Simulation summary

Crystal  Space group  Theory  Remark  Result
Fe4 Sc1 Ti1  F-43m, No. 216  PBEsol+SOC  doubtful  magnetic moment per formula unit 6.02 μB
In2 Pt1 Se5  C2/c, No. 15  r2SCAN+rVV10  -  magnetic moment 0.00 μB per formula unit